Simulation summary

| Compound | Space group | Case | Method | Result |
|---|---|---|---|---|
| FeZr2 | C2/m | - | r2SCAN | formation enthalpy 0.02 eV per atom |
| Pb2BO3Br | P321 | n-type carriers | HSE06+SOC | Seebeck coefficient (1e+18 cm⁻³ doping, 600 K) -693 μV/K; Seebeck coefficient (1e+19 cm⁻³ doping, 600 K) -495 μV/K; Seebeck coefficient (1e+20 cm⁻³ doping, 600 K) -300 μV/K; Seebeck coefficient (1e+21 cm⁻³ doping, 600 K) -122 μV/K |